Formula; Symmetry; Functional; Result
Ti5BSb3; P63/mcm; r²SCAN; "elastic constant C11 242 GPa; elastic constant C12 77.1 GPa; elastic constant C13 64.7 GPa; elastic constant C33 237 GPa; elastic constant C44 83.8 GPa"
SrZn2O3; Cmc21; r²SCAN0; "electronic part of the relative permittivity (εel) 3.30; frequency of the softest optical mode at the Brillouin-zone center 86 cm^-1; ω_max(Γ) with LO–TO splitting 606 cm^-1"
CaPdCuP2; I-4m2; WC; DOS within ~0.2 eV of EF 0.211 states/eV per atom
ScGa(BO3)2; R-3; r²SCAN; "unsigned quadrupole coupling constant (QCC) of Ga 4.42 MHz; highest-frequency Ga NQR line 2.21 MHz; EFG Vzz (B) 2.81 ×10²¹ V/m²; EFG asymmetry parameter η at the B site 0.00; unsigned quadrupole coupling constant (QCC) of B 2.76 MHz; highest-frequency B NQR line 1.38 MHz"